Simulation summary

Formula & Symmetry & Method & Result \\
\hline
Bi$_2$F$_3$O & Pn$\bar{3}$m & r2SCAN+rVV10 & plasma frequency along a 3.15 eV; plasma frequency along b 3.15 eV; plasma frequency along c 3.15 eV; highest plasma frequency of any direction 3.15 eV \\
MnScSi & P$\bar{6}$2m & r2SCAN+rVV10 & plasma frequency along a 0.76 eV; plasma frequency along b 0.76 eV; plasma frequency along c 2.07 eV; highest plasma frequency of any direction 2.07 eV; excess of the majority spin's squared plasma frequency over the minority's 0 eV² \\
CuBi & Pmma & r2SCAN+rVV10 & plasma frequency along a 6.12 eV; plasma frequency along b 5.36 eV; plasma frequency along c 2.10 eV; highest plasma frequency of any direction 6.12 eV \\